DFT results

At the r²SCAN level, Pb-doped AgIn2 (Pb on 6/16 In sites) shows a volume change on forming from the elements of -2.55 %, a heat of formation of -0.00632 eV/atom and an energy above competing phases of 0.029 eV/atom.

According to r²SCAN, solid Cu3Al has a volume change on forming from the elements of -4.10 %, a heat of formation of -77.92 kJ/mol and an energy above competing phases of -5.88 kJ/mol.

According to r²SCAN, Pd8Al21 in which Co and Zn respectively replace 2 of 16 Pd and 21 of 42 Al atoms (remark: it fails the test of stability) has a volume change on forming from the elements of -1.28 %, a heat of formation of -0.444 eV/atom and an energy above competing phases of 0.072 eV/atom.

According to r²SCAN, CuGa2 with Au on 1 of 7 Cu sites and Sb on 1 of 14 Ga sites (remark: it fails the test of stability) has a volume change on forming from the elements of -7.22 %, a heat of formation of -0.0409 eV/atom and an energy above competing phases of 0.0769 eV/atom.

According to r²SCAN, Cu6Sn5 in which Au and Al respectively replace 2 of 12 Cu and 2 of 10 Sn atoms has a volume change on forming from the elements of -3.39 %, a heat of formation of -0.0892 eV/atom and an energy above competing phases of 0.050 eV/atom.

According to r²SCAN, Zn-doped PtAl (Zn on 2/12 Al sites) has a volume change on forming from the elements of -6.09 %, a heat of formation of -1.008 eV/atom and an energy above competing phases of 0.022 eV/atom.

At the r²SCAN level, solid AuAl shows a volume change on forming from the elements of 2.63 %, a heat of formation of -78.0 kJ/mol and an energy above competing phases of -0.76 kJ/mol.

At the r²SCAN level, Fe-doped Au2Al (Fe on 3/16 Au sites) shows a volume change on forming from the elements of -3.06 %, a heat of formation of -0.2520 eV/atom and an energy above competing phases of 0.0480 eV/atom.